r2SCAN gives tetragonal Sc₂GaAl₅ in I4/mmm a unit cell volume of 271.2 Å³, a number of formula units Z of 2 and a volume per atom of 16.95 Å³.